Computed values

Crystal, Symmetry, Theory, N(EF) with SOC [per eV per atom]
Cu-Ag-Bi compound Cu4AgBi, F-43m, DFT-r2SCAN, 0.16
Ti4SnON2, P-6m2, DFT-r2SCAN, 0.53